Calculated properties

Compound	Symmetry	System	Method	Remark	Result	observed
NaCdP	P4/nmm	-	LDA	-	modulus of rigidity (Hill average) 22.21 GPa; polycrystalline Young's modulus (Hill) 57.54 GPa; second-order elastic constant C11 100.3 GPa; second-order elastic constant C12 15.70 GPa; second-order elastic constant C13 26.93 GPa	-
Ni6WV	Pmm2	-	r2SCAN	-	bulk elastic modulus 254 GPa	-
AlMg3Y4	R-3m	-	r2SCAN	-	mean net atomic charge of Y from Bader analysis 1.13 e; mean net atomic charge of Mg from Bader analysis -0.66 e; mean net atomic charge of Al from Bader analysis -2.56 e	-
HoB6O12H3	R3c	-	r2SCAN	-	electron density-of-states effective mass 0.72 mₑ; conduction-band effective DOS at 300 K 1.5e+19 cm⁻³; energy distance from the lowest conduction band to the next 0.92 eV; mh 11 mₑ; effective hole mass for density of states calculations 17 mₑ; valence-band effective DOS at 300 K 1.7e+21 cm⁻³	-
a-O-Ga (40 at.% Ga, balance O)	-	-	r2SCAN+rVV10	a learned potential made the glass; this method failed its lab check; its conductivities tend to be low	harmonic (Allen-Feldman) thermal conductivity at 100 K 0.498 W/mK; harmonic (Allen-Feldman) thermal conductivity at 150 K 0.674 W/mK; harmonic (Allen-Feldman) thermal conductivity at 200 K 0.792 W/mK; harmonic (Allen-Feldman) thermal conductivity at 250 K 0.873 W/mK; harmonic (Allen-Feldman) thermal conductivity at 400 K 1.00 W/mK; harmonic (Allen-Feldman) thermal conductivity at 500 K 1.04 W/mK	-
Hf2Zr2S7Se	Cm	at 8 GPa	r2SCAN	-	average volume per atom 20.8 A^3/atom	-
IrLu2MgO6	R-3	on the lattice of MgLu2CoO6	r2SCAN	without LO-TO splitting	top zone-centre optical mode 797 cm-1	-
Co6WTa	Pmm2	-	PBEsol+DMFT	-	maximum PM-phase persistent d-shell moment 0.360 μB; maximum equal-time d-shell moment 1.466 μB; quasiparticle mass renormalisation 1.543	-
Zn2LaLiGe2	P-3m1	-	r2SCAN	-	volume-normalised absorption cross-section of a small spherical particle in water over 400–700 nm 11 μm²/μm³; volume-normalised absorption cross-section of a small spherical particle in water over 700–1350 nm 4.0 μm²/μm³	-
Zn2NI	Pnma	conduction-band electrons	HSE06 + SOC	-	600 K Seebeck coefficient when doped to 1e+18 carriers per cubic centimeter -379 μV K⁻¹; 600 K Seebeck coefficient when doped to 1e+19 carriers per cubic centimeter -192 μV K⁻¹; 600 K Seebeck coefficient when doped to 1e+20 carriers per cubic centimeter -60 μV K⁻¹	-
C14H14BrF3O2	P-1	-	HSE06	-	theoretical Eg 4.78 eV	-
Rh2Mn4As3	Amm2	-	r2SCAN + SOC	-	spin contribution to the magnetization 0.73 T	-
PtO2	R-3m	-	r2SCAN+rVV10	-	energy above the hull (EAH) 116 meV atom⁻¹; cohesive energy 4.50 eV per atom; mass density 9.32 g/cm³; formation energy per atom including spin-orbit coupling -0.582 eV per atom	PtO2 (phase not stated): density = 10200 kg/m³ (298 K), formation enthalpy = -134 kJ/mol (298 K)
Cd3Fe4Ge	P4/mmm	on the lattice of Fe4Al3Ge	optB86b-vdW	-	average DOS within approximately ±0.2 eV of the Fermi level 0.867 states/eV per atom; electron spin polarization in an energy window around EF -55.75 %; largest local magnetic moment (spin contribution) 1.771 μB	-
Cu2AgPSe4	I-42m	-	r2SCAN	-	bulk elastic modulus 64 GPa	-
LaHf2F11	Ibam	at 300 K	r2SCAN	-	heat-carrier mean free path (median) 1.8 nm; thermal-conductivity-weighted median phonon group velocity 2.0 km s⁻¹; median phonon scattering time for heat-carrying modes 1.1 ps	-
Ga2GeSe	I-42d	Se vacancy	r2SCAN with HSE06 band edges	further charges may be stable	no-phonon line energy for hole trapping by the defect in charge state +1 0.61 eV; E_rel (h⁺ capture at q = +1) 0.41 eV; average phonon energy ⟨ħω⟩ for hole trapping at a defect of charge +1 14 meV; lower bound on the electron–phonon coupling strength (Huang–Rhys S) for hole capture at defect charge +1 30.3; ΔEb (classical, nonradiative hole capture, q = +1) 0.02 eV	-
8H-SiC	-	point defect V_C, site 2b at 1/3 2/3 0.22, in the growth that favours it most	r2SCAN with HSE06 band edges	-	formation energy for EF in the middle of the band gap 3.40 eV	-
AlInSr2O5	Cmc21	at 300 K	r2SCAN	-	median group velocity of heat-carrying phonons along the direction of lowest thermal conductivity 2.7 km s⁻¹; κ-weighted median phonon lifetime for transport along the least conductive direction 14 ps	-
Na2Y2O7B2	P21/c	-	r2SCAN	-	average phonon frequency of the Na atoms 189 cm-1; average phonon frequency of the Y atoms 192 cm-1; average phonon frequency of the B atoms 901 cm-1; average phonon frequency of the O atoms 463 cm-1	-
Ir7RuCs2Te16	Pm	-	r2SCAN+rVV10	-	mass density 9.04 g/cm³; energy above the lowest-energy combination of other phases 26 meV atom⁻¹; cohesive energy 4.34 eV per atom; D(EF) 0.25 per eV per atom	-
Ga4Pd2Mg3	C2/m	-	r2SCAN	-	intensity reflection coefficient at 450 nm 61 %; intensity reflection coefficient at 550 nm 63 %; intensity reflection coefficient at 633 nm 65 %; intensity reflection coefficient at 650 nm 65 %	-
ZrCrCeO6	P42nm	-	r2SCAN+U	-	spontaneous magnetization 0.21 T	-
Cs2LiCoC6N6	Fm-3m	-	r2SCAN	-	theoretical minimum direct band gap 4.82 eV	-